First-principles data

| Compound | Symmetry | Functional | Result |
|---|---|---|---|
| Rh4NiIrAl6 | I4/mmm | r²SCAN-L | cell volume 316.7 Å³; number of formula units Z 2 |
| PSb2Y3 | P-3m1, No. 164 | PBEsol | unit cell volume (Z = 1) 157.2 Å³ |
| AgPdSc2 | Fm-3m, No. 225 | TPSS | volume of the unit cell (16 atoms) 300.7 Å³ |
| MoW2 | Fmmm, No. 69 | LAK | unit cell volume (Z = 4) 194.4 Å³; volume per atom 16.20 Å³ |
| cubic perovskite CaHfO3 | Pm-3m | r2SCAN | volume of the conventional unit cell (Z = 1) 67.32 Å³ |
| ε-FeSi | P213, No. 198 | PBEsol | unit cell volume 85.54 Å³; number of atoms in the cell 8 |
| BaSrPdAl | R3m | r2SCAN | cell volume (hexagonal axes) 443.1 Å³; number of formula units Z 3 |
| CsGeI3 | Pnma, No. 62 | PBEsol | cell volume (20 atoms) 792.0 Å³ |